Q: What does r²SCAN give for Ti2AuAl3 [R-3m] (remark: metallic, and in good metals electrons carry most of the heat)?
A: The ratio of bulk modulus to shear modulus is 1.52, the longitudinal speed of sound is 6.11 km/s, the transverse wave speed c_T is 3.62 km/s, the average sound velocity is 4.00 km/s, the θ_Debye is 472 K and the amorphous limit of the lattice thermal conductivity is 1.2 W/(m K).